Simulation summary

crystal & symmetry & theory & field gradient Vzz (Ga) [×10²¹ V/m²] & field gradient's asymmetry (Ga) & quadrupole coupling size (Ga) [MHz] & highest NQR line (Ga) [MHz] & field gradient Vzz (Sn) [×10²¹ V/m²] & field gradient's asymmetry (Sn) \\
\hline
GaSnGe$_{2}$ & I$\bar{4}$2d, no. 122 & DFT (r2SCAN) & -0.68 & 0.00 & 2.82 & 1.41 & 0.76 & 0.00 \\